Computed values

| crystal | symmetry | method | remark | result |
|---|---|---|---|---|
| cubic CdFe2Hg | Fm-3m | MACE-MPA-0 (machine-learned potential) | not the ground state | cell volume 264.6 Å³; number of formula units Z 4 |
| Ag2HgSnSe4 | I-42m | DFT (LDA) | - | cell volume V (Z = 2) 425.9 Å³ |
| Cu4Zn2SiGeS8 | C2 | DFT-r2SCAN | - | unit cell volume (32 atoms) 582.9 Å³ |
| cubic AlCd | Pm-3m | DFT (LDA) | - | unit-cell volume 38.76 Å³; number of atoms in the cell 2 |
| monoclinic CCo2Dy2Fe15 | C2/m | DFT-r2SCAN | - | unit cell volume 527.6 Å³; number of atoms in the cell 40 |
| orthorhombic AgSe3SrY | Cmcm | r2SCAN+D3(BJ)-ATM | - | unit cell volume (Z = 4) 608.1 Å³ |
| orthorhombic Li2O3Si | Cmc21 | BLYP | - | cell volume 247.2 Å³; number of atoms in the cell 24 |
| orthorhombic Cr3Fe5 | Cmmm | DFT-PBEsol | doubtful | volume of the conventional unit cell 167.7 Å³; number of formula units Z 2 |
| rhombohedral As4Ga4HgS | R3m | PET-OMat-S (machine-learned potential) | - | unit cell volume (hexagonal axes) 731.1 Å³; number of atoms in the cell 30; volume per atom 24.37 Å³ |
| Mg2GeSe4 | Fd-3m | rSCAN | - | unit cell volume 1286 Å³; number of atoms in the cell 56; volume per atom 22.97 Å³ |
| tetragonal La3N11Si6 | P4bm | DFT-HSE06 | - | cell volume (40 atoms) 501.6 Å³; volume per atom 12.54 Å³ |
| trigonal AsIn4PSb2 | P3m1 | rev-vdW-DF2 | - | cell volume 257.5 Å³; number of formula units Z 1; volume per atom 32.18 Å³ |